First-principles data

Crystal & Space group & Functional & Remark & Magnetic moment [μB/formula unit] \\
\hline
trigonal Er2O2S & P-3m1 & r²SCAN+SOC & other calculations of this phase find no net moment & 5.90 \\